Simulation summary

Q: What does r²SCAN give for tetragonal Ta2Co [I4/mcm]?
A: The vibrational entropy at 50 K is 10.2 J/(mol K), the vibrational entropy at 100 K is 35.4 J/(mol K), the vibrational entropy at 200 K is 76.5 J/(mol K), the vibrational entropy at 298 K is 103.8 J/(mol K), the vibrational entropy at 600 K is 154.8 J/(mol K) and the vibrational entropy at 1000 K is 192.6 J/(mol K).

Q: What does PBEsol+DMFT give for the (110) face of tetragonal YSc2Ni3 [P4/mmm] (4.5 Å thick layer)?
A: The Sommerfeld coefficient is 11.532 mJ/(mol K²).

Q: What does r²SCAN give for BiInO3 [R3c]?
A: The lowest zone-center optical phonon frequency (negative if imaginary) is 80.53 cm-1, the mean coefficient of linear thermal expansion at room temperature is 6.397 ×10⁻⁶ K⁻¹, the Grüneisen parameter at room temperature is 0.728, the Cp at room temperature is 104.95 J/(mol K) and the entropy at 298.15 K is 126.50 J/(mol K).

Task: estimate the r2SCAN+rVV10 result for rhombohedral potassium hexachlorocadmate (K4CdCl6) [R-3c].
Answer: Cv (T = 50 K) 113 J/(mol K), Cv (T = 100 K) 207 J/(mol K), Cv (T = 200 K) 254 J/(mol K), Cv (T = 298 K) 265 J/(mol K), Cv (T = 600 K) 272 J/(mol K) and Cv (T = 1000 K) 274 J/(mol K)

Task: estimate the r²SCAN result for monoclinic Ca8Cu2Ga [Cm].
Answer: energy above the ground-state hull 107 meV atom⁻¹, cohesive energy per atom 2.54 eV per atom, total DOS at the Fermi energy 0.59 per eV per atom, unrenormalised electronic heat capacity coefficient 15.3 mJ/(mol K²) and density 2.49 g/cm3

Q: What does r²SCAN give for CsCd(NO2)3 [R3]?
A: The vibrational entropy at 50 K is 41 J/(mol K), the vibrational entropy at 100 K is 113 J/(mol K), the vibrational entropy at 200 K is 222 J/(mol K), the vibrational entropy at 298 K is 297 J/(mol K), the vibrational entropy at 600 K is 449 J/(mol K) and the vibrational entropy at 1000 K is 575 J/(mol K).

Task: estimate the GGA-PBEsol result for Cu2HfAs2 [P-3m1].
Answer: lowest zone-center optical phonon frequency (negative if imaginary) 88.28 cm-1, mean coefficient of linear thermal expansion at room temperature 12.34 ×10⁻⁶ K⁻¹, Grüneisen parameter at room temperature 1.970, Cp at room temperature 121.70 J/(mol K) and entropy at 298.15 K 188.75 J/(mol K)

Task: estimate the PET-MAD, harmonic, on a structure that the potential relaxed and DFT didn't result for orthorhombic CaAgCuCl4 [Pnma].
Answer: first phononic band gap edge ratio from a machine-learned interatomic potential (upper/lower, 1 when there is no gap) 1, zero-point vibrational energy (ZPVE) from a machine-learning interatomic potential 24.9 meV atom⁻¹ and vibrational entropy at 298 K by a learned potential 294.0 J/(mol K)